Task: estimate the r²SCAN result for rhombohedral As2SnZn in No. 160.
Answer: unit cell volume (hexagonal axes, 12 atoms) 303.6 Å³

Task: estimate the PBEsol result for rhombohedral HfLiNaO6Te in No. 146.
Answer: unit cell volume (hexagonal axes) 372.8 Å³ and number of formula units Z 3

Task: estimate the r²SCAN result for tetragonal MgP4Si2Zn in No. 82.
Answer: unit cell volume 318.4 Å³, number of atoms in the cell 16 and volume per atom 19.90 Å³

Q: What does PBEsol+D3(BJ) give for cubic InLi2Mg in No. 225?
A: The unit cell volume is 268.9 Å³ and the number of formula units Z is 4.

Task: estimate the PBEsol result for PtZr in Pm-3m.
Answer: unit cell volume 36.39 Å³ and number of atoms in the cell 2

Q: What does PBEsol give for rhombohedral AgAl4 in No. 166?
A: The unit cell volume (hexagonal axes, 15 atoms) is 243.1 Å³.

Q: What does MS1 give for hexagonal BaCdOSe in No. 186?
A: The unit cell volume is 206.5 Å³ and the number of formula units Z is 2.

Task: estimate the r²SCAN result for tetragonal MoW5 in No. 123.
Answer: unit cell volume 95.12 Å³ and number of atoms in the cell 6

Task: estimate the vdW-DF3-opt2 result for TlGaTe2 in I4/mcm.
Answer: unit cell volume (Z = 4) 489.3 Å³

Task: estimate the r²SCAN result for hexagonal NdP3O9·3H2O in No. 174.
Answer: unit cell volume 234.3 Å³ and number of formula units Z 1

Task: estimate the PBE result for TiPt3Si3Ge in Pm.
Answer: unit cell volume 127.7 Å³ and number of formula units Z 1

Q: What does r²SCAN give for Li3CaMg2N3 in P63/mmc?
A: The unit cell volume (Z = 2) is 197.3 Å³.

Task: estimate the r²SCAN result for hexagonal MgP3Rh6Si in No. 187.
Answer: unit cell volume 151.4 Å³, number of formula units Z 1 and volume per atom 13.76 Å³

Task: estimate the r²SCAN result for tetragonal LaSb2 in No. 129 (remark: doubtful: it relaxed to a cell whose proportions differ from the given one's by over 8%).
Answer: unit cell volume (6 atoms) 186.8 Å³

Q: What does mBEEF give for rhombohedral B6LaY2 in No. 166?
A: The unit cell volume (hexagonal axes, 27 atoms) is 341.8 Å³.

Task: estimate the PET-OMat-S+D3(BJ) (machine-learned potential) result for monoclinic GaIn2N4Sc in No. 12.
Answer: unit cell volume 185.7 Å³ and number of formula units Z 2

Q: What does HSE06 give for monoclinic Co2Fe3Ga in No. 12?
A: The unit cell volume (Z = 2) is 148.4 Å³ and the volume per atom is 12.37 Å³.

Q: What does BLYP give for ErAu in Pm-3m?
A: The unit cell volume (2 atoms) is 47.64 Å³.

Task: estimate the r²SCAN result for rhombohedral N3O4PSi3 in No. 160.
Answer: unit cell volume (hexagonal axes, Z = 3) 312.8 Å³

Task: estimate the r2SCAN+rVV10 result for In3SbTe2 in P-3m1.
Answer: unit cell volume (6 atoms) 173.2 Å³ and volume per atom 28.87 Å³

Q: What does r2SCAN+rVV10 give for monoclinic C14H18O8 in No. 4?
A: The unit cell volume is 713.6 Å³ and the number of formula units Z is 2.

Task: estimate the r²SCAN result for orthorhombic CuPt2Zr in No. 59.
Answer: unit cell volume 125.7 Å³, number of formula units Z 2 and volume per atom 15.71 Å³

Task: estimate the r²SCAN result for tetragonal Ag3Mg2 in No. 139.
Answer: unit cell volume (10 atoms) 178.1 Å³

Task: estimate the SevenNet-l3i5 (machine-learned potential) result for SrPbSnTiO6 in I-4.
Answer: unit cell volume 263.1 Å³ and number of formula units Z 2